| formula | symmetry | system | theory | remark | result |
|---|---|---|---|---|---|
| MoS₂/WTe₂ vdW heterojunction | - | - | r2SCAN+rVV10 with HSE06 band edges | - | conduction band offset ΔE_c (positive if lower in WTe₂) -0.519 eV |
| MoI₃ | P6₃/mcm, No. 193 | - | r2SCAN+U+rVV10 | - | mean-field transition temperature T_MF 418 K; θ_CW -426 K; magnon energy bandwidth 71 meV; maximum magnon velocity 37 km/s |
| Cr₂Mg₃Si₃O₁₂ garnet | - | calculated at 300 K | r2SCAN+U | - | phonon frequency below which 50% of the heat is carried for a grain size of 100 nm 116 cm-1; phonon frequency below which 90% of the heat is carried for a grain size of 100 nm 455 cm-1 |
| Ga₃NP₂ | I4̄m2, No. 119 | - | DFT (r2SCAN) | - | lattice parameter along the a axis 3.651 Å; lattice constant c 15.26 Å; mass density 4.655 g/cm3; nearest-neighbor distance averaged over all atoms 2.192 Å; shortest nearest-neighbor distance 2.076 Å |
| PtLaSr₂ | P4/nmm, No. 129 | - | DFT (r2SCAN) | metallic, and in good metals electrons carry most of the heat | bulk-to-shear modulus ratio 1.82; longitudinal sound velocity 2.91 km/s; sound velocity v_T (shear mode) 1.64 km/s; mean sound velocity v_m 1.82 km/s; Debye temperature θ_D 157 K; κ_min 0.29 W m-1 K-1 |
| TlMgGaO4 | R3m | - | DFT (r2SCAN) | - | splitting of the top two valence bands 0.00 eV |
| Sr2MgP2 | Cmc21 | - | r2SCAN and r2SCAN+rVV10 | signs depend on the cell's orientation | r23 (ionic) 1.04 pm/V; r33 (ionic) -1.40 pm/V; r42 (ionic) 0.82 pm/V; r13 (ionic) 0.53 pm/V; r51 (ionic) 0.11 pm/V |
| InZn₈Pd₄ | Pmm2, No. 25 | - | DFT (r2SCAN) | - | zz component of the In electric-field-gradient tensor in its principal axis system 10.7 ×10²¹ V/m²; electric field gradient asymmetry η at the indium nucleus 0.20; modulus of the indium nuclear quadrupole coupling e²Qq/h 199 MHz; highest In NQR frequency 33.1 MHz |
| Pb3Zr2TiO9 | Cm | holes | r2SCAN + SOC | - | maximum power factor divided by relaxation time at 600 K with a Seebeck coefficient magnitude of at least 100 μV/K 20 ×10¹⁰ W/(m K² s) |
| TiLi₂F₆ | P3̄1m, No. 162 | +3.38% shear, axes [0001] and [11̄00] | DFT (r2SCAN) | - | ε(0) 10.5 |
| Sr₂V₀.₂₆₇Fe₀.₇₃₃O₄ | I4/mmm, No. 139 | random alloy | hybrid DFT (HSE06) | - | calculated E_gap 0.79 eV |
| ZnSr₂S₃(210) surface | Pnma, No. 62 | - | r2SCAN+rVV10 | - | surface energy γ 0.65 J m-2 |